Q: What does hybrid DFT (HSE06) give for NbAuS₃ (No. 63)?
A: The calculated lowest direct bandgap is 0.50 eV, the calculated band gap including spin-orbit coupling is 0.24 eV and the calculated min. direct gap (incl. SOC) is 0.47 eV.

Q: What does DFT (r2SCAN) give for Ga₃NiCa₃Si₂ (No. 189)?
A: The reflectance at a wavelength of 450 nm is 50 %, the reflectance at a wavelength of 550 nm is 60 %, the reflectance at a wavelength of 633 nm is 57 % and the reflectance at a wavelength of 650 nm is 56 %.